GGA-PBEsol run on Cu2MnGeS4 (space group I-42m) finished: average volume per atom = 19 Å3/atom
r²SCAN run on ordered BaGe0.5Si0.5 (space group Amm2) finished: unscreened Drude ħω_p = 1.69 eV, minimum unscreened plasma energy over polarizations = 0.98 eV, energy of the lowest plasmon mode = 10.40 eV, solar-weighted absorptance of an optically thick sample = 60 %, fraction of daylight transmitted by a 10-nm-thick film = 35 %, width of the photon-energy range with hyperbolic dispersion = 0.00 eV